formula	space group	theory	result
La5Cu2Zn5	C2/m	r2SCAN	unscreened intraband plasma energy 2.68 eV; lowest bare plasma energy over all polarisations 2.28 eV; position of the lowest plasmon resonance 11.94 eV; plasmonic figure of merit −ε′/ε″ at 633 nm 0.69; solar energy absorption of an opaque layer 34 %; luminous transmittance of a 10 nm thick film 33 %
SrRhN	P42/mmc	r2SCAN	unscreened intraband plasma energy 5.20 eV; lowest bare plasma energy over all polarisations 1.84 eV; position of the lowest plasmon resonance 10.78 eV; plasmonic figure of merit −ε′/ε″ at 633 nm 0.45; solar energy absorption of an opaque layer 44 %
V4MnRu5	P4/mmm	r2SCAN	unscreened intraband plasma energy 3.87 eV; lowest bare plasma energy over all polarisations 2.63 eV; position of the lowest plasmon resonance 10.78 eV; solar energy absorption of an opaque layer 37 %; luminous transmittance of a 10 nm thick film 9 %; width of the photon-energy range with hyperbolic dispersion 0.00 eV
ErAuSn	P63mc	r2SCAN	unscreened intraband plasma energy 1.74 eV; lowest bare plasma energy over all polarisations 1.15 eV; position of the lowest plasmon resonance 13.52 eV; solar energy absorption of an opaque layer 49 %; luminous transmittance of a 10 nm thick film 14 %; width of the photon-energy range with hyperbolic dispersion 0.00 eV